| crystal | symmetry | case | method | remark | result |
|---|---|---|---|---|---|
| orthorhombic Ag$_{2}$BiSbS$_{4}$ | #74 | bismuth vacancy | HSE06 hybrid DFT | By its imaginary polar vibration the perfect crystal would distort at 0 K, and these numbers are for the undistorted form | acceptor level (0/−) above E$_{v}$ 0.00 eV; acceptor level (0/−) below E$_{c}$ 1.01 eV; double acceptor level (−/2−) above E$_{v}$ 0.00 eV; double acceptor level (−/2−) below E$_{c}$ 1.01 eV; triple acceptor level (2−/3−) above E$_{v}$ 0.00 eV; triple acceptor level (2−/3−) below E$_{c}$ 1.01 eV |
| AsP5 | Cm | Si on P's site, site 2a at 0.6 0 0.7 | r²SCAN+rVV10 with HSE06 band edges | - | acceptor level (0/−) above E$_{v}$ 0.05 eV; acceptor level (0/−) below E$_{c}$ 0.72 eV |
| rhombohedral CoFe$_{2}$(PO$_{4}$)$_{3}$ | #167 | - | r²SCAN+U | - | net spin moment 0.00 μB/atom |
| orthorhombic Ta$_{12}$Sn$_{3}$As | #47 | - | r2SCAN meta-GGA | - | Fermi-level density of states g(E$_{F}$) in the presence of SOC 1.02 per eV per atom |
| tetragonal Fr$_{2}$PuO$_{5}$ | #123 | - | r²SCAN+rVV10 | - | m$_{h}$* (ab plane) 2.8 m0; c-axis hole effective mass 2.6 m0 |
| orthorhombic BaLu$_{2}$O$_{4}$ | #62 | antisite lutetium on the barium sublattice | HSE06 hybrid DFT | further charges may be stable | donor level (+/0) above E$_{v}$ 4.60 eV; donor level (+/0) below E$_{c}$ 0.12 eV |
| BaTiS3 | Cc | - | r2SCAN meta-GGA | - | elastic stiffness constant C$_{44}$ 8.8 GPa; elastic stiffness constant C$_{55}$ 11.3 GPa; elastic stiffness constant C$_{66}$ 25.1 GPa; elastic stiffness constant C$_{15}$ 7.1 GPa; elastic stiffness constant C$_{25}$ 5.2 GPa; elastic stiffness constant C$_{35}$ 11.4 GPa |
| Mg2BrCl3 | R-3m | Mg vacancy, site 3a at 0 0 0 | r²SCAN+rVV10 with HSE06 band edges | - | ZPL (e⁻ capture at q = -1) 3.96 eV; Franck-Condon shift d$_{FC}$ for capture of an electron by a center of charge -1 1.60 eV; average phonon energy for electron capture in charge state -1 30 meV; lower bound on the HR factor for electron capture at charge -1 52.9; classical NMP barrier (e⁻ capture, initial charge state -1) 0.88 eV; vertical emission energy for radiative electron capture by the -1 state 2.37 eV |